First-principles data

crystal & symmetry & functional & remark & result \\
\hline
Cd4TeSeS2 & I-42m & HSE06+SOC & - & undoped Seebeck coefficient (a, 900 K) -549 μV/K; undoped Seebeck coefficient (c, 900 K) -650 μV/K \\
orthorhombic AgYSrTe$_2$Se & Cmcm & r2SCAN+SOC & The undoped crystal's own electrons and holes change the coefficient by 10 μV/K or more up to 10¹⁸ per cm³ at 900 K, and the second set's often at heavier doping and lower temperature too. Those values hang on the gap, and on giving electrons and holes the same relaxation time. r2SCAN usually makes a gap too narrow. HSE06 gives these bands a gap of 1.37 eV & undoped Seebeck coefficient (600 K) 23 μV/K; undoped Seebeck coefficient (900 K) -9 μV/K \\